Calculated properties

formula  space group  theory  remark  result
triclinic Ag2B2FeO6  P-1  r2SCAN+U  -  ΔE_hull 69 meV per atom; mass per unit volume 5.47 g/cm^3
monoclinic O6Sr2TaTm  P21/c  DFT-r2SCAN  4f levels left out  ΔE_hull 0.0 meV per atom; mass per unit volume 7.47 g/cm^3; formation energy with SOC -3.505 eV/atom